compound, theory, remark, result
TmNiSb(110) (F-43m)/Si(110) (Fd-3m), r2SCAN+rVV10, -, interfacial work of separation 2.23 J/m^2; smallest cross-interface atomic separation 2.28 angstrom; interface dipole -1.28 eV
IrSi(011) (Pnma)/Cu(111) (Fm-3m), r2SCAN+rVV10, -, interfacial work of separation 3.18 J/m^2; smallest cross-interface atomic separation 2.22 angstrom; contact potential difference Φ(IrSi) − Φ(Cu) -0.0643 eV
BaS₃(101) (P-42₁m)/Ge(111) (Fd-3m), r2SCAN+rVV10, -, interfacial work of separation 0.959 J/m^2; smallest cross-interface atomic separation 2.17 angstrom; interface dipole -0.565 eV
MgO(100) (Fm-3m)/SnO₂(110) (P4₂/mnm), r2SCAN+rVV10, -, interfacial work of separation 1.16 J/m^2; smallest cross-interface atomic separation 1.98 angstrom; interface dipole -1.93 eV
C2/m Ni3Sn4(100) on P63mc BeO(10-10), r2SCAN+rVV10, this method failed a lab check: work of separation, interfacial work of separation 0.659 J/m^2
NaBr(100) (Fm-3m)/CaSe(100) (Fm-3m), r2SCAN+rVV10, -, interfacial work of separation 0.714 J/m^2; smallest cross-interface atomic separation 2.91 angstrom; interface dipole -0.402 eV
YTaO₄(001) (P2/c)/InGa₃N₄(010) (Cm) [wurtzite (11-20)], r2SCAN+rVV10, -, interfacial work of separation 2.35 J/m^2; smallest cross-interface atomic separation 1.90 angstrom; interface dipole 0.74 eV
"P63/mmc Ru(10-11) on P42/nmc ZrO2(001), fit 2", r2SCAN+rVV10, this method failed a lab check: work of separation, interfacial work of separation 1.76 J/m^2